First-principles data

Task: estimate the r2SCAN result for LiBaLuS3 [C2/m].
Answer: cell volume 563.8 Å³ and number of formula units Z 4

Q: What does r2SCAN give for OsDySr2O6 [C2/m, #12]?
A: The cell volume V is 276.4 Å³ and the number of formula units Z is 2.

Q: What does MACE-MPA-0 (machine-learned potential) give for Sn3Zn8GeO16 [Cm, #8]?
A: The unit cell volume is 665.2 Å³ and the number of formula units Z is 2.

Q: What does PBE0 give for KMg(CO3)(HCO3)·H2O [P21, #4]?
A: The cell volume V (28 atoms) is 327.9 Å³.